GeSi5 [Imm2] by PET-OMat-S (machine-learned potential) → unit-cell volume (12 atoms) 250.6 Å³